Within DFT-r2SCAN, YNiSn (P6̄2m, No. 189) is found to have a mass density of 7.42 g/cc, a formation energy with respect to competing phases of 25 meV atom⁻¹, a cohesive energy of the solid of 4.68 eV/atom and a DOS at the Fermi level of 0.36 per eV per atom.
ordered CaSn₂Se₁.₅S₁.₅ (P2/m, No. 10) (1:1 superlattice) was studied in DFT-HSE06, where its mass density equals 4.740 g/cc, its mean nearest-neighbor separation equals 2.940 Å, its cell length a equals 7.235 Å, its b equals 4.176 Å, its c lattice constant equals 10.30 Å and its lattice parameter β (conventional cell) equals 90.01 degrees.
Within DFT-r2SCAN, Mo₅₆Fe₂₇Zr₁₁W₆ glass (at.%) (remark: a learned potential made the glass) is found to have a ρ of 9.556 g/cc, a mean coordination number (MCN) of 12.767, an average bond distance of 2.843 Å and an energy of formation from the elements of 0.281 eV/atom.
Within r2SCAN+U, ordered Sr₁.₅Ca₀.₅MnWO₆ (P1, No. 1) is found to have a mass density of 6.33 g/cc and a formation energy with respect to competing phases of 8 meV atom⁻¹.
Within r2SCAN+rVV10, MgCO₃·5H₂O (P1̄, No. 2) is found to have a mass density of 1.83 g/cc and a cohesive energy of the solid of 4.13 eV/atom.
Within DFT-r2SCAN, NaMoN2 (Pbca) is found to have a mass density of 4.10 g/cc, a formation energy with respect to competing phases of 68 meV atom⁻¹, a cohesive energy of the solid of 4.54 eV/atom and a DOS at the Fermi level of 0.40 per eV per atom.
Within DFT-r2SCAN, Fe2CoNi (P4/mmm) is found to have a mass density of 8.33 g/cc, a formation energy with respect to competing phases of 75 meV atom⁻¹, a cohesive energy of the solid of 4.76 eV/atom and a DOS at the Fermi level of 1.07 per eV per atom.
Dy₂Fe₂Te (P6₃/mmc, No. 194) was studied in DFT-r2SCAN, where its mass density equals 8.49 g/cc, its formation energy with respect to competing phases equals 102 meV atom⁻¹ and its DOS at the Fermi level equals 0.45 per eV per atom.
Within r2SCAN+rVV10, amorphous Ge₁₀Sb₅₅Te₂₆Se₉ (at.%) (remark: a learned potential made the glass) is found to have a ρ of 5.845 g/cc, a tensile modulus of 26.485 GPa, a mean coordination number (MCN) of 2.880, an average bond distance of 2.816 Å and an energy of formation from the elements of 0.044 eV/atom.
Within SCAN, Ba₄ScCrW₂O₁₂ (R3̄m, No. 166) is found to have a mass density of 7.60 g/cc and a DOS at the Fermi level of 0.18 per eV per atom.
Ru2ZrGe (Fm-3m) was studied in r2SCAN+rVV10, where its mass density equals 10.06 g/cc, its formation energy with respect to competing phases equals -19 meV atom⁻¹ and its cohesive energy of the solid equals 6.51 eV/atom.
Within DFT-r2SCAN, Co₂Sn₂Ge (P6/mmm, No. 191) (treated as non-magnetic) is found to have a mass density of 7.51 g/cc, a cohesive energy of the solid of 3.95 eV/atom and a DOS at the Fermi level of 0.402 per eV per atom.
CoPd11Si6 (Amm2) was studied in DFT-r2SCAN, where its mass density equals 9.24 g/cc, its formation energy with respect to competing phases equals 41 meV atom⁻¹, its cohesive energy of the solid equals 4.94 eV/atom and its DOS at the Fermi level equals 0.20 per eV per atom.
Sc₃Rh₄Cd (R3̄m, No. 166) was studied in DFT-r2SCAN, where its mass density equals 8.36 g/cc, its formation energy with respect to competing phases equals 1 meV atom⁻¹, its cohesive energy of the solid equals 5.26 eV/atom and its DOS at the Fermi level equals 0.25 per eV per atom.
Ba5CAs2 (P-1) was studied in DFT-r2SCAN, where its mass density equals 4.76 g/cc, its formation energy with respect to competing phases equals 105 meV atom⁻¹, its cohesive energy of the solid equals 3.71 eV/atom and its DOS at the Fermi level equals 0.28 per eV per atom.
Within r2SCAN+rVV10, amorphous Ti71Hf15Zr14 oxide (remark: a learned potential made the glass) is found to have a ρ of 5.038 g/cc, a tensile modulus of 138.301 GPa, an average cation coordination number of 5.930, an average bond distance of 2.007 Å and an energy of formation from the elements of -3.418 eV/atom.
C7Br9N (Fdd2) was studied in r2SCAN+D3(BJ), where its mass density equals 3.396 g/cc, its mean nearest-neighbor separation equals 1.683 Å, its cell length a equals 17.37 Å, its b equals 19.15 Å, its c lattice constant equals 9.612 Å and its average first-shell bond length around the Br site equals 1.931 Å.
As measured, Zn2VO4 (Fd-3m) has a density of 5200 kg/m³. Within r2SCAN+U, Zn₂VO₄ (Imma, No. 74) is found to have a mass density of 5.52 g/cc and a formation energy with respect to competing phases of 20 meV atom⁻¹.
amorphous Ge₅₀As₁₄Te₂₆Se₁₀ (at.%) was studied in r2SCAN+rVV10 (remark: a learned potential made the glass), where its ρ equals 5.23 g/cc.
ZrW₂AlC₂ (P6₃/mmc, No. 194) was studied in DFT-r2SCAN, where its mass density equals 10.80 g/cc, its formation energy with respect to competing phases equals 88 meV atom⁻¹, its cohesive energy of the solid equals 7.10 eV/atom and its DOS at the Fermi level equals 0.54 per eV per atom.
Within r2SCAN+rVV10, amorphous Sb₇Se₈₄S₉ (at.%) is found to have a ρ of 4.186 g/cc, a tensile modulus of 12.087 GPa and an average bond distance of 2.391 Å.
Within DFT-r2SCAN, V₂Nb₂O₇ (C2/m, No. 12) is found to have a mass density of 4.417 g/cc, a mean nearest-neighbor separation of 1.918 Å, a cell length a of 6.525 Å, a b of 8.841 Å, a c lattice constant of 5.279 Å and a lattice parameter β (conventional cell) of 99.30 degrees.
Within r2SCAN+rVV10, amorphous Si₀.₉₅Y₀.₀₅O₀.₁₂N₁.₂₄ (remark: a learned potential made the glass) is found to have a ρ of 3.189 g/cc, a tensile modulus of 236.889 GPa, an average cation coordination number of 4.139, an average bond distance of 1.784 Å and an energy of formation from the elements of -1.258 eV/atom.
MoTc₂ (I4/mmm, No. 139) (treated as non-magnetic) was studied in DFT-r2SCAN, where its mass density equals 10.88 g/cc, its cohesive energy of the solid equals 5.93 eV/atom and its DOS at the Fermi level equals 1.034 per eV per atom.
Ba₂AuN₂ (C2/c, No. 15) was studied in DFT-r2SCAN, where its mass density equals 6.66 g/cc.
amorphous Hf₀.₄₅Zr₀.₂₃Si₀.₁₈Al₀.₁₄O₁.₃₃N₀.₄ was studied in r2SCAN+rVV10 (remark: a learned potential made the glass), where its ρ equals 6.82 g/cc.
Rb3TlNa2Li2Te4 (Fmm2) was studied in DFT-HSE06, where its mass density equals 4.155 g/cc, its mean nearest-neighbor separation equals 3.214 Å, its cell length a equals 10.08 Å, its b equals 10.07 Å, its c lattice constant equals 16.22 Å and its ⟨d⟩ from the Tl site to its 9 NNs equals 3.670 Å.
Within r2SCAN+rVV10, Nb₃MnP₄ (Pmm2, No. 25) is found to have a mass density of 6.29 g/cc, a formation energy with respect to competing phases of 75 meV atom⁻¹, a cohesive energy of the solid of 5.66 eV/atom and a DOS at the Fermi level of 0.19 per eV per atom.
In the lab, FeSbO4 (rutile, P42/mnm) shows a density of 6 g/cm³ (powder). Within DFT-PBEsol, FeSbO₄ (I4₁md, No. 109) is found to have a mass density of 6.075 g/cc, a mean nearest-neighbor separation of 1.983 Å, a cell length a of 6.534 Å, a c lattice constant of 6.186 Å and a ⟨d⟩ from the Sb site to its 6 NNs of 2.000 Å.
Within DFT-PBEsol, Rb2NaAuH6 (I4/mmm) is found to have a mass density of 3.951 g/cc, a mean nearest-neighbor separation of 2.036 Å, a cell length a of 5.740 Å, a c lattice constant of 10.13 Å and a ⟨d⟩ from the Na site to its 2 NNs of 2.125 Å.
Within DFT-r2SCAN, ordered ZnSnSb₁.₅P₀.₅ (C2, No. 5) is found to have a mass density of 5.47 g/cc, a formation energy with respect to competing phases of 22 meV atom⁻¹ and a cohesive energy of the solid of 2.69 eV/atom.
Within r2SCAN+rVV10, NiRh₂Sb₃ (R3̄c, No. 167) is found to have a mass density of 9.47 g/cc, a formation energy with respect to competing phases of 14 meV atom⁻¹, a cohesive energy of the solid of 4.59 eV/atom and a DOS at the Fermi level of 0.48 per eV per atom.